DFT results

Q: What does r2SCAN give for UPtGe [I41md]?
A: The magnetic moment is 0.00 μB per formula unit.

Task: estimate the r2SCAN result for MgHo₂Si₂ [P4/mbm] (remark: 4f moments left out).
Answer: magnetic moment 0.00 μB per formula unit

Task: estimate the r2SCAN result for Ba2ErSbO6 [Fm-3m] (remark: other calculations of this phase find no net moment).
Answer: magnetic moment 3.0 μB per formula unit

Task: estimate the r2SCAN result for CsCl-type ZrCu (remark: doubtful).
Answer: magnetic moment 0.00 μB per formula unit

Q: What does PBE give for Fe₄ZrY [F4̄3m]?
A: The magnetic moment is 5.93 μB per formula unit.

Q: What does PBEsol give for NiPt₄Co₂Fe₃ [Pmm2] (remark: another spin order may be lower)?
A: The magnetic moment is 14.21 μB per formula unit.

Task: estimate the r2SCAN+rVV10 result for SnSb₂Te₄ [R3̄m].
Answer: magnetic moment 0.00 μB per formula unit

Task: estimate the MS2 result for Os₄CeP₁₂ [Im3̄] (remark: in its own antiferromagnetic order).
Answer: magnetic moment 0.00 μB per formula unit

Q: What does r2SCAN give for FeMnV₂ [P4/mmm]?
A: The magnetic moment is 0.97 μB per formula unit.

Q: What does r2SCAN give for AuTaHf₂B₄ [P6̄m2]?
A: The magnetic moment is 0.00 μB per formula unit.

Task: estimate the revPBE result for L11 CuNi.
Answer: magnetic moment 0.20 μB per formula unit

Task: estimate the PBEsol result for Zr₃GeO₈ [I4̄2m].
Answer: magnetic moment 0.00 μB per formula unit

Task: estimate the r2SCAN result for C15 Co₂Ta.
Answer: magnetic moment 3.13 μB per formula unit

Task: estimate the r2SCAN result for TaCa₂Rb₃O₆ [C2/m].
Answer: magnetic moment 0.00 μB per formula unit

Task: estimate the HSE06 result for CoCa₂O₄ [Pnma].
Answer: magnetic moment 0.00 μB per formula unit

Q: What does r2SCAN give for Nb₉C₈ [P6₃/mcm]?
A: The magnetic moment is 0.00 μB per formula unit.

Q: What does r2SCAN+U give for MnO [P3]?
A: The magnetic moment is 0.00 μB per formula unit.

Q: What does r2SCAN+rVV10 give for OsBaO₅ [Cm]?
A: The magnetic moment is 0.00 μB per formula unit.

Task: estimate the r2SCAN+rVV10 result for PuAc₃Rb₃S₈ [R3̄m].
Answer: magnetic moment 4.00 μB per formula unit

Q: What does r2SCAN give for Al₂Fe₃ [Fdd2]?
A: The magnetic moment is 7.28 μB per formula unit.

Q: What does HSEsol give for AgHgVO4 [C2/c]?
A: The magnetic moment is 0.00 μB per formula unit.

Q: What does r2SCAN give for Ni₂₉Ca₁₀H₃₄ [P4/mmm] (remark: the magnetic order is undecided)?
A: The magnetic moment is 14.87 μB per formula unit.

Task: estimate the LDA result for RhCoPt2 [R-3m] (remark: another spin order may be lower).
Answer: magnetic moment 2.14 μB per formula unit

Task: estimate the PBE result for Cr₃B₂ [P4/mbm].
Answer: magnetic moment 0.00 μB per formula unit

Q: What does r2SCAN give for SnRh₄Te₃ [P6₃/mmc]?
A: The magnetic moment is 0.00 μB per formula unit.

Task: estimate the r2SCAN+rVV10 result for Ba₃SbI₃ [Pmmm].
Answer: magnetic moment 0.00 μB per formula unit

Task: estimate the PBEsol result for Nb6RuPd [Pm-3].
Answer: magnetic moment 0.00 μB per formula unit

Task: estimate the r2SCAN result for BiCa₂ [I4/mmm].
Answer: magnetic moment 0.00 μB per formula unit

Q: What does r2SCAN give for BaCs₄I₆ [I4/mmm]?
A: The magnetic moment is 0.00 μB per formula unit.

Task: estimate the r2SCAN+rVV10 result for anti-Ruddlesden-Popper Ca₄P₂O.
Answer: magnetic moment 0.00 μB per formula unit

Q: What does r2SCAN give for RuFeSr₃O₇ [I4mm]?
A: The magnetic moment is 0.00 μB per formula unit.

Q: What does r2SCAN+U give for VFeTm₄O₁₀ [P1] (remark: 4f moments left out)?
A: The magnetic moment is 0.00 μB per formula unit.